HSE06 predicts that YBrF2 (R-3m) has a computed E_g of 6.19 eV. HSE06 gives TlBaLaSi3O9 (Cc) a computed E_g of 5.43 eV. MS-PBEl gives Li6MoO6 (R-3) a computed E_g of 2.94 eV. HSE06 predicts that K2P3 (Fmmm) has a computed E_g of 1.27 eV. HSE06 predicts that ordered Si0.5Ge0.1Sn0.4 (I-4m2) (at 2 gigapascals) has a computed E_g of 0.78 eV. HSE06 predicts that C7H7Ag2BrO8S (P-1) has a computed E_g of 3.54 eV. HSE06 predicts that Sr4O(SeO3)Se2 (Pm) has a computed E_g of 3.35 eV. HSE06 predicts that K2Li2NpSe4 (C2/m) has a computed E_g of 2.30 eV. HSE06 predicts that Cu2FeRh3O7 (R3m) has a computed E_g of 1.70 eV. HSE06 predicts that ZnGa2Te2Se2 (P1) has a computed E_g of 2.10 eV. When LaRu2Si2 (I4/mmm) is measured, the band gap is 0 eV (ThCr2Si2 type, a metal, no gap). PBEsol predicts that LaRu2Si2 (I4/mmm) has a computed E_g of 0.00 eV. HSE06 predicts that Ti3NbO8 (Cmc21) has a computed E_g of 0.96 eV.